Within r2SCAN+rVV10, monoclinic Ca-Bi compound Ca₅Bi₂ [C2/c, monoclinic] is found to have an energy of formation of -0.7 eV per atom. tetragonal Ac₃Cu₄Si₄ (actinium copper silicide) [P4̄m2, tetragonal] was studied in r²SCAN, where its energy of formation equals -0.6 eV per atom. Within LDA, tetragonal LiScS₂ (lithium scandium sulfide) [I4₁/amd, tetragonal] is found to have an energy of formation of -1.9 eV per atom. ScCu5 [P6/mmm] was studied in HSE06, where its energy of formation equals -0.1 eV per atom. Within HSE06, tetragonal Ta-Pd-Rh-Al compound TaPdRhAl [I4/mmm, tetragonal] is found to have an energy of formation of -0.9 eV per atom. monoclinic Y₂CuFeO₆ (yttrium copper iron oxide) [P2₁/c, monoclinic] was studied in r2SCAN+U, where its energy of formation equals -2.6 eV per atom. monoclinic Al₃BN₂As₂ [Cm, monoclinic] was studied in PBEsol, where its energy of formation equals -0.5 eV per atom. Within r2SCAN+rVV10, rhombohedral C₁₆H₃₉NaO₆Si₃ [R3, rhombohedral] is found to have an energy of formation of -0.4 eV per atom.